HSE06 predicts that In2CoAu3 (space group P3m1, no. 156) has a calculated band gap of 0.00 eV.